Ti2CoNi5 intermetallic in Cmcm, no. 63 by r²SCAN → unit cell volume (Z = 4) 364.5 Å³, volume per atom 11.39 Å³
Zn4CdS5 in I-4m2 by PBEsol → unit cell volume 405.2 Å³, number of atoms in the cell 20
ordered W0.5Mo0.5 in Fd-3m, no. 227 by r²SCAN → unit cell volume (16 atoms) 252.3 Å³, volume per atom 15.77 Å³
Pd14Ag4Hg16Cd15S10 in P-4m2, no. 115 by r²SCAN+rVV10 → unit cell volume (Z = 1) 1209 Å³
CuNi(TeO3)2 in P21/m, no. 11 by HSE06 → unit cell volume (20 atoms) 240.4 Å³
Nb2InC MAX phase by MS-PBEl → unit cell volume (8 atoms) 125.8 Å³
Y2SbO5 in P21/m by r²SCAN+rVV10 → unit cell volume 865.3 Å³, number of atoms in the cell 64, volume per atom 13.52 Å³
Ga3AlPAs3 in P3m1, no. 156 by SevenNet-l3i5 (machine-learned potential) → unit cell volume 183.1 Å³, number of formula units Z 1, volume per atom 22.89 Å³
smithsonite (ZnCO3) by PBE → unit cell volume (hexagonal axes) 293.2 Å³, number of atoms in the cell 30
Na2SrGeS4 in R3c, no. 161 by r²SCAN → unit cell volume (hexagonal axes, Z = 18) 3372 Å³, volume per atom 23.42 Å³
Al2BP3 in I-4m2, no. 119 by PBEsol → unit cell volume (12 atoms) 206.8 Å³
MgAg6In intermetallic in Amm2, no. 38 by r²SCAN → unit cell volume (Z = 2) 286.1 Å³
Zn2SnSeS3 in Cm by PET-MAD-S 1.6 (machine-learned potential) → unit cell volume (Z = 2) 324.1 Å³, volume per atom 23.15 Å³
HfAl2Ge (hafnium aluminum germanide) in I-4m2, no. 119 by r²SCAN+rVV10 → unit cell volume 132.8 Å³, number of formula units Z 2, volume per atom 16.60 Å³
Mo2PtCo5 intermetallic in Amm2, no. 38 by mBEEF → unit cell volume (16 atoms) 191.0 Å³, volume per atom 11.94 Å³
Cu5PSe4Cl2 in Amm2, no. 38 by r²SCAN → unit cell volume 463.4 Å³, number of formula units Z 2